First-principles data

Crystal; Symmetry; Theory; Result
CsBiSTe; R3m, No. 160; DFT (PBEsol); "volume of the conventional unit cell (hexagonal axes) 411.9 Å³; number of atoms in the cell 12"
calcium samarium tantalum oxide Ca2SmTaO6; Pc, No. 7; r2SCAN meta-GGA; "volume of the unit cell 265.0 Å³; number of atoms in the cell 20"
copper nickel telluride Cu3NiTe4; P-43m, No. 215; r2SCAN meta-GGA; "unit-cell volume 191.6 Å³; number of atoms in the cell 8"
TbH2 (terbium dihydride); Fm-3m, No. 225; r2SCAN meta-GGA; "conventional cell volume 142.7 Å³; number of atoms in the cell 12"
RaMg2TeS2; Immm; DFT (PBEsol); "cell volume V 317.4 Å³; number of atoms in the cell 12; volume per atom 26.45 Å³"
L12 yttrium trialuminide; -; r2SCAN meta-GGA; conventional cell volume (4 atoms) 76.44 Å³
SrCaFeGeO6; I-4m2, No. 119; r2SCAN meta-GGA; "unit cell volume (20 atoms) 220.9 Å³; volume per atom 11.04 Å³"
half-Heusler HfCoAs; -; r2SCAN meta-GGA; "volume of the conventional unit cell 192.0 Å³; number of atoms in the cell 12"
LaZrSbO6; P312; r2SCAN meta-GGA; unit cell volume (Z = 1) 130.8 Å³
intermetallic YSc4Ir5; P4/mmm, No. 123; r2SCAN+rVV10; unit-cell volume (Z = 1) 170.0 Å³
SnGeSi4N8; Pm; PET-MAD-S 1.6+D3(BJ) (machine-learned potential); "volume of the unit cell 161.1 Å³; number of formula units Z 1; volume per atom 11.50 Å³"
intermetallic Y2Rh3AuZn2; P4/mmm, No. 123; r2SCAN+rVV10; "volume of the conventional unit cell 136.2 Å³; number of formula units Z 1"
intermetallic Pd2AuIn2; P3m1, No. 156; DFT (PBEsol); "unit cell volume 94.45 Å³; number of atoms in the cell 5"
Cu2Ga2SeS3; C2; DFT-LDA; volume of the conventional unit cell (16 atoms) 301.3 Å³
tungsten manganese gallium boride WMn2GaB4; Pmmm, No. 47; PET-OMat-S (machine-learned potential); "volume of the unit cell (Z = 1) 74.73 Å³; volume per atom 9.341 Å³"
antifluorite Na2S; Fm-3m; r2SCANh; "cell volume (12 atoms) 275.9 Å³; volume per atom 22.99 Å³"